Computed values

Compound  Space group  Functional  Net magnetic moment [μB/formula unit]
hexagonal Rh6LaGe3Si  P-6m2  r²SCAN  0.00
mitrofanovite Pt3Te4  R-3m  r2SCAN+rVV10  0.00
trigonal B2SeS  P3m1  r2SCAN+rVV10  0.00
Pd2PtCdIn2  Pmc21  PBEsol  0.00